{"compound": "Ga2Ag2Se3S(0 0 1) slab", "space_group": "C2", "system": "terminated by Se over Ga, from the bulk band edges", "method": "r2SCAN meta-GGA", "surface EA [eV]": 4.75}
{"compound": "lead aluminate (PbAl2O4)", "space_group": "Ama2", "system": "(0 1 0) surface, terminated by Pb over 2 O, from the bulk band edges", "method": "r2SCAN meta-GGA", "surface EA [eV]": 1.72}
{"compound": "barium pyroborate (Ba2B2O5)", "space_group": "P21/c", "system": "(0 0 1) surface, terminated by O over Ba, from the bulk band edges", "method": "r2SCAN meta-GGA", "surface EA [eV]": 0.09}
{"compound": "LiBa2AlS4", "space_group": "P21/m", "system": "(001) surface, 15.6 Å film", "method": "r²SCAN+D4", "surface EA [eV]": 1.44}
{"compound": "CdMgGe2P4(0 0 1) slab", "space_group": "I-4", "system": "terminated by a half layer of P over CdGe, from the bulk band edges", "method": "HSE06 hybrid DFT", "surface EA [eV]": 3.72}
{"compound": "niobium(III) oxide (Nb2O3)", "space_group": "R-3", "system": "(0001) surface, 9.6 Å film", "method": "DFT (PBEsol)", "surface EA [eV]": 4.54}
{"compound": "VTaO4(1 0 0) slab", "space_group": "I41md", "system": "terminated by O over TaVO2, from the bulk band edges", "method": "r²SCAN+U", "surface EA [eV]": 4.89}
{"compound": "In2CuAsTe2(0 0 1) slab", "space_group": "I-4m2", "system": "terminated by a half layer of Cu over Te, from the bulk band edges", "method": "HSE06 hybrid DFT", "surface EA [eV]": 4.43}
{"compound": "In2SiS3(1 0 0) slab", "space_group": "P-1", "system": "terminated by In over S, from the bulk band edges", "method": "HSE06 hybrid DFT", "surface EA [eV]": 3.24}
{"compound": "HgZn4STe4", "space_group": "Imm2", "system": "(100) surface, 6.4 Å film", "method": "DFT (PBEsol)", "surface EA [eV]": 3.76}
{"compound": "ilmenite-type zinc metasilicate(11-20) slab", "system": "9.5 Å film", "method": "r2SCAN meta-GGA", "surface EA [eV]": 3.83}
{"compound": "Ba2Cd(BO3)2", "space_group": "C2/m", "system": "(20-1) surface, ending in O over B, from the bulk band edges", "method": "r2SCAN meta-GGA", "surface EA [eV]": 2.27}
{"compound": "SnHfBa2O6(1 0 0) slab", "space_group": "Fm-3m", "system": "terminated by Ba2O2 over HfSnO4, from the bulk band edges", "method": "r2SCAN meta-GGA", "surface EA [eV]": -0.79}
{"compound": "SnZnAsP(1 0 1) slab", "space_group": "I212121", "system": "terminated by a half layer of P over Zn, from the bulk band edges", "method": "HSE06 hybrid DFT", "surface EA [eV]": 3.94}
{"compound": "copper(II) arsenate (Cu3(AsO4)2)", "space_group": "P-1", "system": "(0 0 1) surface, terminated by 2 O over Cu, from the bulk band edges", "method": "HSE06 hybrid DFT", "surface EA [eV]": 4.25}
{"compound": "PbRbIO6(10-12) slab", "space_group": "P6322", "system": "terminated by O over O, from the bulk band edges", "method": "HSE06 hybrid DFT", "surface EA [eV]": 4.95}
{"compound": "CuAlGeSe4", "space_group": "I-4", "system": "(110) surface, ending in half a plane of AlSe2 over Se, from the bulk band edges", "method": "HSE06 hybrid DFT", "surface EA [eV]": 4.19}
{"compound": "V4SnS8(1 1 0) slab", "space_group": "F-43m", "system": "terminated by S (out of VS) over a half layer of S, V (out of VS), SnV2S4, VS, 2 S, VS and SnV2S4, from the bulk band edges", "method": "HSE06 hybrid DFT", "surface EA [eV]": 4.84}
{"compound": "AgYBaSe3(1 3 0) slab", "space_group": "Cmcm", "system": "terminated by Ag over BaSe, from the bulk band edges", "method": "r²SCAN+rVV10", "surface EA [eV]": 2.76}
{"compound": "HfCrAgS4(1 1 0) slab", "space_group": "Imma", "system": "terminated by a half layer of Ag over S, from the bulk band edges", "method": "r2SCAN meta-GGA", "surface EA [eV]": 4.58}
{"compound": "HfSr2S4(0 1 0) slab", "space_group": "Pbam", "system": "terminated by S over Hf, from the bulk band edges", "method": "r²SCAN+rVV10", "surface EA [eV]": 4.39}
{"compound": "HfO2", "space_group": "C2/m", "system": "(010) surface, 11.8 Å film", "method": "DFT (PBEsol)", "surface EA [eV]": 2.58, "experimental value": "HfO2 (phase not stated): surface electron affinity 2.7 eV"}
{"compound": "Mn3ZnO7(10-14) slab", "space_group": "R-3", "system": "terminated by a half layer of O over O, a half layer of Zn, Mn, a half layer of O and Mn, from the bulk band edges", "method": "HSE06 hybrid DFT", "surface EA [eV]": 4.55}
{"compound": "stannite-type CFTSe(1 0 1) slab", "system": "terminated by a half layer of Sn over Se, from the bulk band edges", "method": "r2SCAN meta-GGA", "surface EA [eV]": 5.00}